Calculated properties

formula, space group, case, theory, remark, change of net moment [μB]
TiF3, C2/c, "neutral F vacancy, site 8f at 0.2 0.05 0.24, F-rich", r2SCAN+U, -, 1
high-pressure O₉P₂V₂, -, "neutral Vac_O defect, Wyckoff 8d, x = 0.18, y = 0.03, z = 0.25, oxygen-rich growth", r2SCAN+U, -, 2
CaB₂O(OH)₆·2H₂O, "P1̄, triclinic", "neutral V_Ca defect, calcium chemical potential at its upper limit", r2SCAN+rVV10, -, 0.0
ordered CdTe₀.₂S₀.₈, "I4̄m2, tetragonal", "neutral V_Cd defect, 4e site (0, 0, 0.19), under Cd-rich conditions", r2SCAN+rVV10, -, 0.0
GeO₅SrTi, "P2₁/c, monoclinic", "neutral V_Ge defect, germanium chemical potential at its upper limit", r²SCAN, -, 0.0
Fe2TeO6, P42/mnm, "neutral Fe vacancy, Fe-rich", r2SCAN+U, -, 4
Ag₂BeSe₄Sn, "I4̄, tetragonal", "neutral V_Sn defect, tin chemical potential at its upper limit", r2SCAN+rVV10, "ends as another defect, in which one Be atom has moved into the empty site", 0.0
ClOTi, "Pmmn, orthorhombic", "neutral V_O defect, oxygen chemical potential at its upper limit", r2SCAN+U+rVV10, -, 0.0
ordered HgGe₀.₅Si₀.₅P₂, "I4̄, tetragonal", "neutral V_Ge defect, germanium chemical potential at its upper limit", r²SCAN, ends as P on Ge's site beside a vacancy of P, 0.0
orthoferrite FeO₃Y, -, "neutral V_Y defect, yttrium chemical potential at its upper limit", r2SCAN+U, -, 1
CdS₃Zn₂, "Cc, monoclinic", "neutral V_Zn defect, 4a site (0.0, 0.25, 0.5), Zn-rich conditions", r²SCAN, -, 0.0
Ba3Sn2O7, I4/mmm, "neutral Sn vacancy, Sn-rich", r²SCAN, -, 0.0